Q: What does rev-vdW-DF2 give for SnGeIn4Te8 (P2/m)?
A: The conventional cell volume (14 atoms) is 432.4 Å³ and the volume per atom is 30.88 Å³.